Simulation summary

Task: estimate the LDA result for Ta3Sn [Pm-3n].
Answer: cell volume V 141.6 Å³ and number of atoms in the cell 8

Q: What does SG4 give for hexagonal TaNi3 [No. 194]?
A: The cell volume V is 95.38 Å³ and the number of formula units Z is 2.

Q: What does r2SCAN+rVV10 give for monoclinic AcGaO3 [No. 8]?
A: The cell volume V is 153.8 Å³ and the number of formula units Z is 2.

Task: estimate the PET-OMat-S (machine-learned potential) result for orthorhombic HfZr2Pt4Ge2Si2 [No. 71].
Answer: cell volume V 370.3 Å³ and number of atoms in the cell 22

Task: estimate the PBEsol result for full-Heusler NbRu2Ga.
Answer: cell volume V 230.0 Å³, number of atoms in the cell 16 and volume per atom 14.37 Å³

Q: What does r²SCAN give for rhombohedral HgAg4As2 [No. 166]?
A: The cell volume V (hexagonal axes) is 403.7 Å³, the number of atoms in the cell is 21 and the volume per atom is 19.22 Å³.

Q: What does HISS give for monoclinic NbAsP [No. 8]?
A: The cell volume V (12 atoms) is 199.6 Å³.

Task: estimate the HSE06 result for Ba4HfSb2Se2S [R3m].
Answer: cell volume V (hexagonal axes, Z = 3) 1020 Å³ and volume per atom 33.99 Å³

Q: What does r2SCAN+rVV10 give for tetragonal Cu3Sb2 [No. 139]?
A: The cell volume V (40 atoms) is 686.4 Å³.

Q: What does PET-OMat-S (machine-learned potential) give for B1 YbTe?
A: The cell volume V (Z = 4) is 221.8 Å³.

Q: What does r²SCAN give for rutile IrO2?
A: The cell volume V (Z = 2) is 63.66 Å³.

Task: estimate the r2SCAN+rVV10 result for P2Se5 [P21/c].
Answer: cell volume V (Z = 4) 749.3 Å³ and volume per atom 26.76 Å³